Simulation summary

compound & space group & method & net moment per formula unit [μB] \\
\hline
PtZnBi & F$\bar{4}$3m & DFT-r2SCAN & 0.00 \\